Crystal, Symmetry, System, Functional, Calculated smallest direct gap [eV], experiment
trigonal Ga5Al3Se5S3, P3m1, at 1.5 GPa, HSE12, 2.643, -
tetragonal HgZnTe2, P-4m2, +1.5% biaxial strain in the (001) plane, SOGGA11-X, 2.478, -
rhombohedral Ti2Pt2GeSn, R3m, -, B3LYP, 2.211, -
tetragonal SrAcAlO4, I4mm, -, DD-RSH-CAM, 6.305, -
orthorhombic Cd3PbS3Se, Amm2, -, DFT (LDA), 1.256, -
pyrite-type lead dioxide(1 1 0) surface, -, 7.6 Å film, DFT (LDA), 0.196, -
orthorhombic LiAgAl2Sn2Se8, Imm2, "+1.5% uniaxial strain along [001], other dimensions held", r2SCAN+rVV10, 0.436, -
Cs2ScAlTe4, C2, +1% biaxial strain in the (001) plane, hybrid DFT (HSE06), 2.918, -
Ba2SrWO6, Fm-3m, on the lattice of Ba2SrSeO6, SCAN+rVV10, 3.432, -
trigonal Sn3S4Se2, P3m1, -, hybrid DFT (HSE06), 2.012, -
HgI2, Cmc21, -, HSE06@PBE, 3.023, HgI2 (P42/nmc): band gap = 2.13 eV (300 K)
tetragonal CHN, I4mm, at 1 GPa, PBEsol+D3(BJ), 6.857, -